Computed values

cubic perovskite BaNbO3 in Pm-3m, (310) surface
functional: r2SCAN meta-GGA
specific surface energy: 1.46 J m⁻²

EuPdGe3 in I4mm, No. 107, at the lattice parameters of EuNiGe3
functional: r2SCAN meta-GGA
lowest zone-center optical phonon frequency (negative if imaginary): 94.74 cm-1